Computed values

Crystal & Symmetry & Case & Method & Remark & Result \\
\hline
CaAg$_2$In$_3$ & Immm, #71 & - & DFT-r2SCAN & - & free-carrier plasma frequency 4.90 eV; r.m.s. Fermi speed 7.38 ×10⁵ m/s; ρλ 16.2 ×10⁻¹⁶ Ω m²; lowest plasma frequency ω$_p$ 4.07 eV; ħω_p (max) 5.95 eV; resistivity–mean free path product along the best axis 11.4 ×10⁻¹⁶ Ω m² \\
Ga$_3$Cl$_7$ & Pna2$_1$, #33 & (100)-oriented surface, top layer half a plane of Cl, then Cl & r2SCAN+rVV10 & - & outward displacement of the outermost Cl atoms relative to the slab centre -0.03 Å \\
amorphous Ni–Ti–B alloy (50 at.% Ni, 28 at.% Ti and 22 at.% B) & - & - & DFT-r2SCAN & a learned potential made the glass & mass density 6.79 g/cm3 \\
β-Ga$_2$O$_3$ & - & fluorine-nitrogen pair ($\mathrm{F_{O}}$–$\mathrm{N_{O}}$) & DFT-HSE06 & shallow levels aren't counted & most negative stable charge state 0 e \\
Au(111) on a tungsten carbide-structured MoC(10$\bar{1}$1) substrate & - & - & r2SCAN+rVV10 & - & reversible work per unit area to separate the interface into two free surfaces 2.96 J/m2; work of adhesion W$_{ad}$ (at most 2γ_metal) 2.45 J/m2; wetting angle 0 °; vertical distance across the interface 2.22 Å \\
TiPtAuZn & F$\bar{4}$3m, #216 & - & DFT-r2SCAN & - & formation energy per atom -0.6 eV per atom \\
Rh2Cu & P-3m1 & - & DFT-r2SCAN & - & L* 89; colour parameter a* 0.00; CIE b* 4; chroma in the CIE L*a*b* colour space 4 \\
GaN with a Ti$_{0.8}$La$_{0.2}$O$_{1.9}$ overlayer & - & - & r2SCAN with hybrid band edges & a learned potential made the glass & valence band offset of GaN with respect to Ti$_{0.8}$La$_{0.2}$O$_{1.9}$ 0.721 eV \\
C$_8$H$_7$CuF$_3$N$_4$O$_4$S & Cc, #9 & - & DFT-HSE06 & - & maximum absolute local magnetic moment on Cu (atomic-sphere integration) 0.74 μ_B \\
HgO & P3221 & +1.6% uniaxial strain along [0001] & DFT (LDA) & - & lowest optical-branch frequency at the BZ center (negative for an imaginary mode) 34.77 cm⁻¹ \\
ErCuS$_2$ & Pnma, #62 & hydrogen at an interstitial site & DFT-HSE06 & 4f levels left out & charge-state transition level (+1/-1) referenced to the VBM 1.59 eV; charge-state transition level (+1/-1) under the CBM 1.07 eV \\
In$_4$Bi$_3$SbS$_4$ & P1, #1 & - & rVV10 & - & G$_{VRH}$ 8.73 GPa; Young's modulus E in the Hill approximation 22.67 GPa; largest normal-mode wavenumber at the simulation cell's Brillouin-zone center 250.8 cm⁻¹; InSbS–InBiS mixing energy (C2/m endmembers as reference) 0.191 meV/atom; polycrystalline Poisson's ratio ν (Hill average) 0.298 \\